Computed values

Task: estimate the r2SCAN+rVV10 result for TlIn2GaSe4 (space group I222).
Answer: cell volume V 426.1 Å³ and number of formula units Z 2

Q: What does PET-OMat-S (machine-learned potential) give for Yb2AgPtSb2 (space group P-4m2)?
A: The conventional cell volume is 146.0 Å³ and the number of atoms in the cell is 6.